Calculated properties

[PBEsol] fcc ScH2: bulk modulus = 103 GPa; vs measured: bulk modulus = 114 GPa
[PBEsol] rocksalt MgS in Fm-3m: bulk modulus = 79 GPa; vs measured: bulk modulus = 78.9 GPa
[r2SCAN] Pd8Zn in I4/mmm: bulk modulus = 181 GPa
[PBEsol] Pd2 Ta1 in Immm: bulk modulus = 234 GPa
[PBEsol] TiMoC in I-4m2: bulk modulus = 212 GPa
[PBEsol] Li1 Na1 Se1 in F-43m: bulk modulus = 29 GPa
[PBEsol] Mo1 Ru1 Ti2 in P4/mmm: bulk modulus = 209 GPa
[r2SCAN] LaCd5Sb4 in P-3m1: bulk modulus = 44 GPa
[PET-OMat-S (machine-learned potential)] Al2 Bi1 La1 O6 in P4/mmm: bulk modulus = 190 GPa
[PBEsol] As1 In3 P2 in I-4m2: bulk modulus = 63 GPa
[r2SCAN] SrPd2Si2 in I4/mmm: bulk modulus = 100 GPa
[r2SCAN] Sc2Ru3Os in P63/mmc: bulk modulus = 219 GPa
[r2SCAN] Mg3 Sc2 Zn7 in P-3m1: bulk modulus = 73 GPa
[PET-OMAD-S (machine-learned potential)] rock-salt TaC in Fm-3m, at 4 GPa: bulk modulus = 324 GPa; vs measured: TaC (Fm-3m) at ambient pressure: bulk modulus = 330 GPa (298 K, isothermal)
[PET-OMat-S (machine-learned potential)] NiAgRu2 in P4/mmm: bulk modulus = 206 GPa
[r²SCAN+rVV10] Ag1 Au1 Hg1 P2 in Cmcm: bulk modulus = 75 GPa